compound; symmetry; system; functional; result
tetragonal Au2Hf; I4/mmm, no. 139; at 6 GPa; DFT-PBEsol; wavenumber of the lowest-lying optical phonon at the Brillouin zone centre (negative if imaginary) 109.0 cm-1
Rb2YCl5; Pnma; -; r2SCAN+rVV10; "mean Bader basin volume V_Bader of Rb 26.2 Å3; mean Bader basin volume V_Bader of Y 14.2 Å3; mean Bader basin volume V_Bader of Cl 31.8 Å3"
monoclinic RhCu2Ac3O9; C2/m, no. 12; -; DFT-r2SCAN; V/N 12.5 Å³ per atom
orthorhombic W2ScN4; Pnnm, no. 58; -; DFT-r2SCAN; enthalpy of formation -1.05 eV/atom
trigonal W2AlInO8; P-3m1, no. 164; -; PBEsol0; computed bandgap energy 6.03 eV
AgAlSnTe4; I-4; -; r2SCAN+rVV10 shifted to the HSE06 gap; "ordinary-ray index of refraction at a wavelength of 589 nm 4.11; refractive index along the c axis at 589 nm 4.07"
tetradymite-type Bi2TeSe2; -; -; r2SCAN+rVV10; "Bader partial charge averaged over Bi sites 1.00 e; Bader partial charge averaged over Te sites -0.69 e; Bader partial charge averaged over Se sites -0.65 e"
SrCaNiSi; R3m; -; r2SCAN+rVV10; "ε_2 at 0.5 eV excluding the intraband (Drude) term 66; ε_2 at 0.75 eV excluding the intraband (Drude) term 29; ε_2 at 1 eV excluding the intraband (Drude) term 23; ε_2 at 1.25 eV excluding the intraband (Drude) term 10; ε_2 at 1.5 eV excluding the intraband (Drude) term 12; ε_2 at 2 eV excluding the intraband (Drude) term 6.9"